First-principles data

Within r2SCAN, Li2CaNH [P3m1, no. 156] is found to have a unit cell volume (Z = 1) of 62.35 Å³ and a volume per atom of 12.47 Å³. Within r2SCAN, intermetallic Ni2InAl [P6_3/mmc, no. 194] is found to have a unit cell volume of 113.0 Å³, a number of formula units Z of 2 and a volume per atom of 14.13 Å³.